compound & space group & functional & remark & result \\
\hline
Sr2Ca2AsPBr2 & I4/mmm & PET-OMAD-S+D3(BJ) (machine-learned potential) & - & volume of the unit cell (16 atoms) 424.0 Å³ \\
Hf2N2O & P21/m & MACE-MPA-0 (machine-learned potential) & - & volume of the unit cell 124.8 Å³; number of formula units Z 2; volume per atom 12.47 Å³ \\
CNV$_2$ & P4/mmm, No. 123 & PBE+D2 & - & volume of the unit cell (Z = 1) 35.03 Å³ \\
Dy2O2(CN2) & P-3m1 & r²SCAN & - & volume of the unit cell (7 atoms) 96.95 Å³ \\
Cl$_6$MnRb$_2$Ti & Cm, No. 8 & r2SCAN+U+rVV10 & - & volume of the unit cell 1054 Å³; number of atoms in the cell 40 \\
GaTe$_4$V & P$\bar{6}$m2, No. 187 & PBE+D3(BJ) & - & volume of the unit cell 149.6 Å³; number of atoms in the cell 6 \\
AgHg2AlS4 & I-42m & r²SCAN & - & volume of the unit cell 376.6 Å³; number of atoms in the cell 16; volume per atom 23.54 Å³ \\
Co$_8$Cu$_{11}$Ni$_6$Pd$_3$ & P4/mmm, No. 123 & r²SCAN & - & volume of the unit cell 320.3 Å³; number of formula units Z 1 \\
Se$_3$W & P4/ncc, No. 130 & GFN1-xTB (tight binding) & doubtful: it relaxed to a cell whose proportions differ from the given one's by over 8% & volume of the unit cell 414.4 Å³; number of atoms in the cell 16 \\
Cd$_5$SSe$_4$ & R3m, No. 160 & r²SCAN & - & volume of the unit cell (hexagonal axes) 842.7 Å³; number of atoms in the cell 30 \\
cubic TeZn & - & r²SCAN & - & volume of the unit cell (Z = 4) 229.6 Å³; volume per atom 28.70 Å³ \\
Ga$_2$SeTe & R3m, No. 160 & PBEsol+D3 & - & volume of the unit cell (hexagonal axes) 316.8 Å³; number of formula units Z 3 \\
B$_2$NP & Pmc2$_1$, No. 26 & DFT-LDA & - & volume of the unit cell 67.33 Å³; number of atoms in the cell 8 \\
delafossite CuGaO$_2$ & R$\bar{3}$m, No. 166 & r2SCAN+D4 & - & volume of the unit cell (hexagonal axes, Z = 3) 129.4 Å³ \\
ClOPr & P4/nmm, No. 129 & GGA-PBEsol & - & volume of the unit cell 106.7 Å³; number of formula units Z 2 \\
InNiRuSc & F$\bar{4}$3m, No. 216 & HSE & - & volume of the unit cell 251.2 Å³; number of formula units Z 4 \\
CdC$_2$N$_4$H$_8$S$_2$Br$_2$ & Pnma, No. 62 & r2SCAN+rVV10 & - & volume of the unit cell (Z = 4) 1002 Å³; volume per atom 13.19 Å³ \\
Al$_2$C$_2$Sn & P$\bar{3}$m1, No. 164 & r²SCAN & - & volume of the unit cell 69.21 Å³; number of atoms in the cell 5; volume per atom 13.84 Å³ \\
La$_3$STe$_2$ & P$\bar{3}$m1, No. 164 & r2SCAN+rVV10 & - & volume of the unit cell 184.3 Å³; number of atoms in the cell 6; volume per atom 30.71 Å³ \\
FeMn$_3$N & Cmmm, No. 65 & r²SCAN & - & volume of the unit cell 241.6 Å³; number of formula units Z 4; volume per atom 12.08 Å³ \\
MoN$_2$V & P$\bar{3}$m1, No. 164 & GGA-PBEsol & - & volume of the unit cell 36.49 Å³; number of atoms in the cell 4 \\
NaAgPo & P4/nmm & GGA-PBEsol & - & volume of the unit cell 158.8 Å³; number of atoms in the cell 6 \\
BiCCaFO$_4$ & Pcca, No. 54 & r²SCAN & - & volume of the unit cell (Z = 4) 389.8 Å³; volume per atom 12.18 Å³ \\
HNi & F$\bar{4}$3m, No. 216 & r²SCAN & - & volume of the unit cell (8 atoms) 54.56 Å³ \\
KNi$_2$(SeO$_4$)$_2$(OH)·H$_2$O & Cm, No. 8 & r2SCAN+U & - & volume of the unit cell 404.6 Å³; number of formula units Z 2 \\
CoGe$_3$Li$_3$Ni$_5$ & Imm2, No. 44 & r²SCAN & - & volume of the unit cell 263.8 Å³; number of formula units Z 2; volume per atom 10.99 Å³ \\
Bi$_3$Hg$_4$Rb & P4/mmm, No. 123 & r²SCAN & - & volume of the unit cell (8 atoms) 264.8 Å³ \\
baddeleyite-type TiO2 & P21/c & GGA-PBEsol & - & volume of the unit cell (Z = 4) 114.7 Å³ \\
C$_6$H$_2$B$_2$Cl$_2$Se$_4$ & P$\bar{1}$, No. 2 & rev-vdW-DF2 & - & volume of the unit cell (16 atoms) 307.5 Å³ \\
BaO2 & Pa-3 & r²SCAN & - & volume of the unit cell 228.4 Å³; number of formula units Z 4 \\
MgOsO3 & R-3 & MACE-MPA-0 (machine-learned potential) & - & volume of the unit cell (hexagonal axes) 319.4 Å³; number of atoms in the cell 30 \\
AsGaIn$_2$Y$_2$ & Amm2, No. 38 & DFT-LDA & - & volume of the unit cell (12 atoms) 260.6 Å³ \\